Calculated properties

Task: estimate the DFT (r2SCAN) result for TlInBr2 in #51.
Answer: total magnetic moment per formula unit 0.00 Bohr magnetons

Task: estimate the DFT (r2SCAN) result for α-Zr2O(PO4)2 in #12.
Answer: total magnetic moment per formula unit 0.00 Bohr magnetons